Crystal	Symmetry	Method	Result
Nb2Ti4Mo3	P-3m1	DFT (PBEsol)	volume of the unit cell 143.8 Å³; number of atoms in the cell 9
Mg4CdTe5	P3m1	r²SCAN+rVV10	cell volume (20 atoms) 673.4 Å³; volume per atom 33.67 Å³
Ni3Sn2Bi2	C2/m	PET-OMAD-S (machine-learned potential)	volume of the conventional unit cell (Z = 2) 264.4 Å³; volume per atom 18.88 Å³
B2 CoAl	Pm-3m	LAK	unit cell volume (2 atoms) 23.08 Å³